First-principles data

## LiNbO3-type NiO₃Ti
rigid-ion Morse (force field) results
conventional cell volume (hexagonal axes, Z = 6): 304.8 Å³

## triclinic RbH₃C₄O₄Cl₄ in P1̄
HSE06+D3 results
unit cell volume: 505.6 Å³
number of atoms in the cell: 32

## tetragonal F₆PbRb₂Sn in P4/mmm
PBEsol results
unit cell volume: 210.7 Å³
number of atoms in the cell: 10

## YMn2O6 in P-31m
r2SCAN+U results
conventional cell volume: 101.6 Å³
number of formula units Z: 1

## rhombohedral Am₆O₁₂Zr in R3̄
r2SCAN results
unit cell volume (hexagonal axes, 57 atoms): 832.8 Å³
volume per atom: 14.61 Å³

## rutile IrO₂
r2SCAN results
cell volume V (Z = 2): 63.66 Å³

## rhombohedral N₃Nb₂Ta in R32
PET-MAD-S 1.6 (machine-learned potential) results
volume of the conventional unit cell (hexagonal axes, Z = 3): 195.7 Å³
volume per atom: 10.87 Å³

## tetragonal O₄ScTa in I4̄m2
SevenNet-l3i5 (machine-learned potential) results
unit cell volume: 162.5 Å³
number of atoms in the cell: 12

## monoclinic BaO₆SrTaY in Pc
r2SCAN results
unit cell volume: 292.4 Å³
number of formula units Z: 2

## orthorhombic InS₃Sn₂ in Immm
r2SCAN results
volume of the unit cell: 286.2 Å³
number of atoms in the cell: 12

## monoclinic SSe₂TeZr₂ in Pm
rVV10 results
unit cell volume: 162.8 Å³
number of atoms in the cell: 6
volume per atom: 27.13 Å³

## tetragonal Cu₆Se₈TaV in P4̄m2
r2SCAN results
volume of the unit cell: 355.8 Å³
number of atoms in the cell: 16

## orthorhombic SiSrZr in Cmcm
r2SCAN results
cell volume V: 343.3 Å³
number of formula units Z: 4

## Co2TiSnO6 in R3
PET-OMat-S (machine-learned potential) results
volume of the conventional unit cell (hexagonal axes): 335.4 Å³
number of atoms in the cell: 30
volume per atom: 11.18 Å³

## rhombohedral Cl₄Cu₆S₃Se in R3
PBEsol results
cell volume (hexagonal axes): 858.3 Å³
number of atoms in the cell: 42
volume per atom: 20.44 Å³

## Sr2Ir in Fm-3m
r2SCAN results
volume of the unit cell (Z = 4): 375.1 Å³

## tetragonal CaNNbO₂ in P4mm
HSE06 results
volume of the unit cell (5 atoms): 68.26 Å³
volume per atom: 13.65 Å³

## marcasite P₂Ru
OFR2 results
unit cell volume: 87.00 Å³
number of formula units Z: 2

## tetragonal AgSb in P4/mmm
PBE results
unit cell volume (2 atoms): 45.86 Å³

## rhombohedral MoN₂Ti in R3m
PBEsol results
volume of the unit cell (hexagonal axes, 12 atoms): 141.2 Å³

## trigonal Re₄S₅Se₃ in P3m1
rVV10 results
volume of the unit cell: 232.9 Å³
number of formula units Z: 1

## AuAg7InPb in Pm
vdW-DF-C09 results
unit cell volume: 186.5 Å³
number of atoms in the cell: 10

## ZnAlPS in Cm
PBEsol results
volume of the conventional unit cell (Z = 2): 158.6 Å³

## Hf4Nb4InGa in Cmmm
r2SCAN results
cell volume (20 atoms): 391.6 Å³